Compound, Symmetry, Functional, Result
Cu, -, GFN1-xTB (tight binding), cell volume (4 atoms) 55.96 Å³; volume per atom 13.99 Å³
AgHI2, I4/mcm, DFT (r2SCAN), cell volume (Z = 4) 420.6 Å³; volume per atom 26.28 Å³
GaAl3N2As2, P-4m2, WC, cell volume 129.0 Å³; number of formula units Z 1; volume per atom 16.12 Å³
HfSHCl, R3m, rev-vdW-DF2, cell volume (hexagonal axes) 194.0 Å³; number of formula units Z 3
YRh2Ge2, I4/mmm, DFT (r2SCAN), cell volume 174.0 Å³; number of atoms in the cell 10; volume per atom 17.40 Å³
CaMg7V8O16, P-1, hybrid DFT (HSE06), cell volume 314.9 Å³; number of formula units Z 1
Rb2TiF4Cl2, C2/m, hybrid DFT (HSE06), cell volume 402.3 Å³; number of formula units Z 2; volume per atom 22.35 Å³
3R-InSe, -, HSE06+D3, "cell volume (hexagonal axes, Z = 6) 337.3 Å³"